Simulation summary

Within HSE06, BeAl₂S₄ (No. 62) is found to have a theoretical minimum direct band gap of 3.67 eV.

RbNaZnTe₂ (No. 15) was studied in HSE06, where its theoretical minimum direct band gap equals 2.72 eV, its theoretical band gap with SOC equals 2.49 eV and its theoretical minimum direct band gap with spin-orbit coupling equals 2.49 eV.

TlGeON (Pca21) was studied in r2SCAN+rVV10, where its theoretical minimum direct band gap equals 3.07 eV and its theoretical band gap with SOC equals 2.80 eV.

Li₂O (No. 136) was studied in r2SCAN, where its theoretical minimum direct band gap equals 4.24 eV.

Rb₂GaF₅ (No. 123) was studied in HSE06, where its theoretical minimum direct band gap equals 7.98 eV and its theoretical band gap with SOC equals 7.95 eV.

Within HSE06, Ca3Mn2Cu2P4 (P-3m1) is found to have a theoretical minimum direct band gap of 0.48 eV.

Within HSE06, KIrH₂Cl₈ (No. 2) is found to have a theoretical minimum direct band gap of 1.18 eV.

Cs4TlCl6 (R-3) was studied in r2SCAN+rVV10, where its theoretical minimum direct band gap equals 1.44 eV and its theoretical band gap with SOC equals 1.31 eV.

C16H12Cl2N2S3 (C2/c) was studied in HSE06, where its theoretical minimum direct band gap equals 3.81 eV and its theoretical band gap with SOC equals 3.76 eV.

Within HSE06, RaCaMgP₂ (No. 36) is found to have a theoretical minimum direct band gap of 1.51 eV, a theoretical band gap with SOC of 1.39 eV and a theoretical minimum direct band gap with spin-orbit coupling of 1.52 eV.

Be₂MnF₆ (No. 15) was studied in r2SCAN+U, where its theoretical minimum direct band gap equals 5.15 eV.

CsK₂Cu₃As₂ (No. 166) was studied in HSE06, where its theoretical minimum direct band gap equals 1.92 eV and its theoretical band gap with SOC equals 1.80 eV.

KNa₂CuBr₄ (No. 63) was studied in r2SCAN+rVV10, where its theoretical minimum direct band gap equals 2.65 eV.

Within r2SCAN+U, weberite-type Na₂NiGaF₇ is found to have a theoretical minimum direct band gap of 4.90 eV.

Within r2SCAN, Tl2HgNp3O12 (C2/m) is found to have a theoretical minimum direct band gap of 0.84 eV and a theoretical band gap with SOC of 0.61 eV.

C₅H₈N₆OS₂ (No. 2) was studied in HSE06, where its theoretical minimum direct band gap equals 3.11 eV and its theoretical band gap with SOC equals 3.07 eV.